DFT results

r2SCAN+rVV10 run on Tl4LaF7 (C2/m) finished: layer ionisation energy = 5.95 eV, layer electron affinity = 1.78 eV, layer thickness between outermost nuclei = 5.92 Å, layer spacing in the crystal = 6.22 Å, shortest contact between layers = 2.86 Å
r2SCAN+rVV10 run on triclinic AuSeO3 (P-1, no. 2) finished: layer ionisation energy = 5.87 eV, layer electron affinity = 4.52 eV, layer thickness between outermost nuclei = 4.10 Å, layer spacing in the crystal = 4.69 Å, shortest contact between layers = 2.67 Å